| Formula | Space group | System | Method | Result |
|---|---|---|---|---|
| CrSbSe | P213, No. 198 | (001) surface plane, 12.6 Å film | r2SCAN meta-GGA | E_vac − E_VBM 4.98 eV |
| In2Sn3S7 | P21/m, No. 11 | - | r2SCAN meta-GGA | mean Bader atomic volume of indium 15.2 Å³; mean Bader atomic volume of tin 20.7 Å³; mean Bader atomic volume of sulfur 26.6 Å³ |